Calculations on MnH2CPO6 (C2/m) with r2SCAN+U yield a phonon entropy at 50 K of 13 J/(mol K), a phonon entropy at 100 K of 46 J/(mol K), a phonon entropy at 200 K of 111 J/(mol K), a phonon entropy at 298 K of 165 J/(mol K), a phonon entropy at 600 K of 294 J/(mol K) and a phonon entropy at 1000 K of 410 J/(mol K). With r²SCAN, we obtain for Ca2Ni6AlSi (R-3) an E_above_hull of 99 meV per atom, a cohesive energy (E_coh) of 4.35 eV/atom, a density of states at the Fermi level of 0.67 per eV per atom, a Sommerfeld constant without mass enhancement of 15.7 mJ/(mol K²) and a crystal density of 5.16 g/cc. Calculations on rhombohedral BaTiO3 with PBEsol yield a lowest Γ-point phonon frequency excluding acoustic modes (imaginary reported as negative) of 163.5 cm⁻¹, an average linear CTE at 300 K of 6.738 ppm/°C, a CTE perpendicular to c at 300 K of 7.662 ppm/°C, a linear expansion coefficient α_∥c at 300 K of 4.892 ppm/°C, a mean Gruneisen parameter ⟨γ⟩ (300 K) of 0.944 and a constant-pressure heat capacity (Cp) at 300 K of 102.00 J/(mol K). In experiments on BaTiO3 (P4mm), the linear thermal expansion coefficient is 6 10⁻⁶/K (273 to 323 K) and the linear thermal expansion coefficient is 6.4 10⁻⁶/K (along c). In experiments on BaTiO3 (tetragonal perovskite, P4mm), the Grüneisen parameter is 1 (293 K). In experiments on BaTiO3 (tetragonal, P4mm), the linear thermal expansion coefficient is 15.7 10⁻⁶/K (single crystal, in the basal plane, 293 K) and the heat capacity is 102 J/(mol K). Calculations on a (010)-oriented WIrCo2 surface (Cmcm) (8.9 Å thin film) with PBEsol+DMFT yield a γ of 25.100 mJ/(mol K²). Calculations on YbCu2 (P63/mmc) with r²SCAN yield an E_above_hull of 8 meV per atom, a cohesive energy (E_coh) of 3.48 eV/atom, a density of states at the Fermi level of 0.63 per eV per atom, a Sommerfeld constant without mass enhancement of 4.44 mJ/(mol K²), a crystal density of 10.22 g/cc and a DFT+SOC formation energy of -0.228 eV/atom. Calculations on MgPtAg2 (P4/mmm) with r²SCAN yield an E_above_hull of 108 meV per atom, a cohesive energy (E_coh) of 3.63 eV/atom, a density of states at the Fermi level of 0.24 per eV per atom, a Sommerfeld constant without mass enhancement of 2.24 mJ/(mol K²), a crystal density of 11.03 g/cc and a DFT+SOC formation energy of -0.328 eV/atom. Calculations on CaMgO2 (Pmmn) with r²SCAN yield an isochoric molar heat capacity at 50 K of 5.2 J/(mol K), an isochoric molar heat capacity at 100 K of 27.2 J/(mol K), an isochoric molar heat capacity at 200 K of 63.6 J/(mol K), an isochoric molar heat capacity at 298 K of 80.0 J/(mol K), an isochoric molar heat capacity at 600 K of 94.0 J/(mol K) and an isochoric molar heat capacity at 1000 K of 97.6 J/(mol K). With r²SCAN, we obtain for LaIr4Ga (P6/mmm) an E_above_hull of 4 meV per atom, a cohesive energy (E_coh) of 6.45 eV/atom, a density of states at the Fermi level of 0.60 per eV per atom, a Sommerfeld constant without mass enhancement of 8.46 mJ/(mol K²), a crystal density of 15.27 g/cc and a DFT+SOC formation energy of -0.570 eV/atom. Calculations on MgPdGa (Pnma) with r²SCAN yield an E_above_hull of 0.0 meV per atom, a cohesive energy (E_coh) of 3.48 eV/atom, a density of states at the Fermi level of 0.29 per eV per atom, a Sommerfeld constant without mass enhancement of 2.04 mJ/(mol K²) and a crystal density of 6.75 g/cc. With PBEsol+DMFT, we obtain for the (100) surface of arsenopyrite-type RhP2 (P21/c) (5.3 Å film) a γ of 3.570 mJ/(mol K²). With r2SCAN+rVV10, we obtain for CaYbAg2Bi2 (P3m1) an E_above_hull of 11 meV per atom, a cohesive energy (E_coh) of 3.28 eV/atom, a density of states at the Fermi level of 0.09 per eV per atom, a Sommerfeld constant without mass enhancement of 1.32 mJ/(mol K²), a crystal density of 9.09 g/cc and a DFT+SOC formation energy of -0.593 eV/atom. With PBEsol+DMFT, we obtain for VMo3N4 (P-6m2) (+3.6% [0001]/[1-100] shear strain) a γ of 8.400 mJ/(mol K²). Calculations on Pd7GeAs2 (I4/mmm) with r²SCAN yield an E_above_hull of 63 meV per atom, a cohesive energy (E_coh) of 4.19 eV/atom, a density of states at the Fermi level of 0.33 per eV per atom, a Sommerfeld constant without mass enhancement of 7.8 mJ/(mol K²) and a crystal density of 10.07 g/cc. Calculations on Y3Zn3Al (C2/m) with r²SCAN yield an E_above_hull of 37 meV per atom, a cohesive energy (E_coh) of 3.32 eV/atom, a density of states at the Fermi level of 0.84 per eV per atom, a Sommerfeld constant without mass enhancement of 13.79 mJ/(mol K²) and a crystal density of 5.20 g/cc. With r²SCAN, we obtain for Sr2Pd5As2 (P4/mmm) an E_above_hull of 104 meV per atom, a cohesive energy (E_coh) of 4.03 eV/atom, a density of states at the Fermi level of 0.40 per eV per atom, a Sommerfeld constant without mass enhancement of 8.37 mJ/(mol K²) and a crystal density of 7.90 g/cc. Calculations on Cd4S3O (Cm) with PBEsol yield an average linear CTE at 300 K of 2.254 ppm/°C, a mean Gruneisen parameter ⟨γ⟩ (300 K) of 0.258, a constant-pressure heat capacity (Cp) at 300 K of 182.80 J/(mol K) and an entropy (298.15 K) of 283.60 J/(mol K). With r²SCAN, we obtain for Ca5Ag2In (I4/mcm) an E_above_hull of 0.0 meV per atom, a cohesive energy (E_coh) of 2.68 eV/atom, a density of states at the Fermi level of 0.57 per eV per atom, a Sommerfeld constant without mass enhancement of 10.72 mJ/(mol K²) and a crystal density of 3.63 g/cc. Calculations on Ti5Mo4Pd (P4/mmm) with r²SCAN yield an E_above_hull of 70 meV per atom, a cohesive energy (E_coh) of 5.18 eV/atom, a density of states at the Fermi level of 1.28 per eV per atom, a Sommerfeld constant without mass enhancement of 30.1 mJ/(mol K²) and a crystal density of 7.73 g/cc. Calculations on amorphous Fe0.7Ta0.05B0.18P0.07 with r²SCAN (remark: a learned potential made the glass) yield a phonon entropy S_ph (T = 300 K) of 2.99 k_B per atom and a zero-point vibrational energy (ZPVE) of 48.8 meV per atom. With r²SCAN, we obtain for Zn2SiF8 (C2/m) an isochoric molar heat capacity at 50 K of 34 J/(mol K), an isochoric molar heat capacity at 100 K of 94 J/(mol K), an isochoric molar heat capacity at 200 K of 174 J/(mol K), an isochoric molar heat capacity at 298 K of 216 J/(mol K), an isochoric molar heat capacity at 600 K of 256 J/(mol K) and an isochoric molar heat capacity at 1000 K of 267 J/(mol K). Calculations on CrAl5 (P6322) with r²SCAN yield an E_above_hull of 46 meV per atom, a cohesive energy (E_coh) of 3.66 eV/atom, a density of states at the Fermi level of 0.33 per eV per atom, a Sommerfeld constant without mass enhancement of 4.62 mJ/(mol K²) and a crystal density of 3.47 g/cc. Calculations on Ti3TaIr2 (Cmmm) with PBEsol+DMFT yield a γ of 8.070 mJ/(mol K²). With r2SCAN, harmonic, we obtain for BaPbTeO6 (P312) an upper-to-lower edge frequency ratio of the lowest phonon band gap (r2SCAN, 1 if no gap) of 1.11, a r2SCAN zero-point vibrational energy of 62.4 meV per atom and a phonon entropy at 298 K calculated with r2SCAN of 207.9 J/(mol K). Calculations on Sc3Zr2TiCo6 (Cmmm) ((001) plane strained biaxially by -1.2%) with PBEsol+DMFT yield a γ of 48.54 mJ/(mol K²). With r²SCAN, we obtain for painite (CaAl9ZrO15(BO3)) an isochoric molar heat capacity at 50 K of 21 J/(mol K), an isochoric molar heat capacity at 100 K of 108 J/(mol K), an isochoric molar heat capacity at 200 K of 330 J/(mol K), an isochoric molar heat capacity at 298 K of 480 J/(mol K), an isochoric molar heat capacity at 600 K of 657 J/(mol K) and an isochoric molar heat capacity at 1000 K of 711 J/(mol K). With r²SCAN, we obtain for LaPtCuSi2 (I-4m2) an E_above_hull of 34 meV per atom, a cohesive energy (E_coh) of 5.45 eV/atom, a density of states at the Fermi level of 0.37 per eV per atom, a Sommerfeld constant without mass enhancement of 4.30 mJ/(mol K²), a crystal density of 8.50 g/cc and a DFT+SOC formation energy of -0.872 eV/atom. Calculations on a (110)-oriented Ca3Co4Ga2 surface (C2/m) (7.6 Å thin film) with PBEsol+DMFT yield a γ of 139.68 mJ/(mol K²). With r2SCAN+U, harmonic, we obtain for AgCu2(O2)(SO4)2 (P-1) a vibrational entropy at 298 K (r2SCAN+U) of 320 J/(mol K), a lowest vibrational frequency among modes that double the unit cell (r2SCAN with Hubbard U, negative for an unstable mode) of 7 cm⁻¹, a r2SCAN+U top-to-bottom frequency ratio of the first phonon gap (1 if gapless) of 1.2, a highest Γ-point phonon frequency without LO-TO splitting (r2SCAN+U) of 1212 cm⁻¹, an imaginary soft-mode frequency from r2SCAN with a Hubbard U correction (most negative value, 0 if none) of 0 cm⁻¹ and a lowest ω_opt(Γ) (r2SCAN+U, < 0 if imaginary) of 7 cm⁻¹. With r²SCAN, we obtain for Zr2InC MAX phase an isochoric molar heat capacity at 50 K of 22.0 J/(mol K), an isochoric molar heat capacity at 100 K of 49.2 J/(mol K), an isochoric molar heat capacity at 200 K of 74.4 J/(mol K), an isochoric molar heat capacity at 298 K of 85.2 J/(mol K), an isochoric molar heat capacity at 600 K of 95.6 J/(mol K) and an isochoric molar heat capacity at 1000 K of 98.0 J/(mol K). Calculations on Pt5Ag (P4/mmm) with r²SCAN yield an E_above_hull of 32 meV per atom, a cohesive energy (E_coh) of 5.21 eV/atom, a density of states at the Fermi level of 1.36 per eV per atom, a Sommerfeld constant without mass enhancement of 19.20 mJ/(mol K²), a crystal density of 19.24 g/cc and a DFT+SOC formation energy of 0.010 eV/atom. With PBEsol+DMFT, we obtain for CrB-type VB a γ of 1.816 mJ/(mol K²). Calculations on Hf2MoRu (P4/mmm) with PBEsol+DMFT yield a γ of 8.244 mJ/(mol K²).